Computed values

Q: What does PBE give for half-Heusler ErPdBi (remark: 4f moments left out)?
A: The total spin moment is 0.00 μB per formula unit.

Q: What does r²SCAN give for C2 Mo1 Ti1 (R-3m)?
A: The total spin moment is 0.00 μB per formula unit.

Task: estimate the r²SCAN+U result for Cl9 I5 Mo2 Zr2 (P1).
Answer: total spin moment 0.00 μB per formula unit

Q: What does r²SCAN+rVV10 give for Mn1 Pd1 Sn1 (F-43m)?
A: The total spin moment is 4.01 μB per formula unit.

Task: estimate the r²SCAN+U result for Co1 Cu1 F7 Sc1 (P21/c) (remark: the magnetic order is undecided).
Answer: total spin moment 2.0 μB per formula unit

Task: estimate the r²SCAN result for Ba2 Ir1 O6 Sr1 (C2/m).
Answer: total spin moment 0.00 μB per formula unit

Q: What does PBEsol give for Ag1 Cu1 Ni4 (P-1) (remark: another spin order may be lower)?
A: The total spin moment is 1.72 μB per formula unit.

Q: What does r²SCAN+rVV10 give for Br3 Cl3 Y2 (R3)?
A: The total spin moment is 0.00 μB per formula unit.

Q: What does mBJ give for Li2 Ni1 O8 W2 (P-1) (remark: other calculations of this phase find no net moment)?
A: The total spin moment is 2.00 μB per formula unit.

Q: What does r²SCAN give for N8 Na4 Pa3 U1 (R-3m)?
A: The total spin moment is 0.00 μB per formula unit.

Q: What does PBE give for La2 Te1 (I4/mmm)?
A: The total spin moment is 0.00 μB per formula unit.

Task: estimate the r²SCAN+rVV10 result for Al1 B1 Cd1 Se4 (I-4).
Answer: total spin moment 0.00 μB per formula unit

Q: What does r²SCAN give for B4 Co4 Zr1 (P42/n)?
A: The total spin moment is 0.00 μB per formula unit.

Q: What does HISS give for Ba1 Eu1 Ge4 Ir2 Ru2 (C222) (remark: another spin order may be lower)?
A: The total spin moment is 7.06 μB per formula unit.

Q: What does r²SCAN give for Gd1 Ni1 Si2 (Cmcm)?
A: The total spin moment is 0.00 μB per formula unit.

Q: What does r²SCAN give for Ga1 Ni1 Sn1 (F-43m)?
A: The total spin moment is 0.00 μB per formula unit.

Q: What does r²SCAN+SOC give for Co1 Ir1 Lu2 (P4/mmm) (remark: another spin order may be lower)?
A: The total spin moment is 0.58 μB per formula unit.

Q: What does PBE give for Cu1 Ni1 (P4/nmm) (remark: doubtful)?
A: The total spin moment is 0.35 μB per formula unit.

Q: What does HSE06 give for Sc4ZrFe5 (P4/mmm) (remark: another spin order may be lower)?
A: The total spin moment is 9.30 μB per formula unit.

Q: What does HSE06+D3 give for Be1 F4 Ge1 (C2221)?
A: The total spin moment is 0.00 μB per formula unit.

Task: estimate the r²SCAN+rVV10 result for Hg9Se (P-1).
Answer: total spin moment 0.00 μB per formula unit

Q: What does r²SCAN give for Ca2 La1 (Cm)?
A: The total spin moment is 0.00 μB per formula unit.

Q: What does HSE06+D3 give for Al1 Cd1 Ga1 Te4 (I-4)?
A: The total spin moment is 0.00 μB per formula unit.

Q: What does HSE06+D3 give for Fe2 S5 Sb1 Sc1 (C2/m)?
A: The total spin moment is 0.00 μB per formula unit.